Simulation summary

Within HSE, SrGaBrCl$_2$ in P2$_1$/m is found to have a theoretical VBM–CBM gap of 4.24 eV.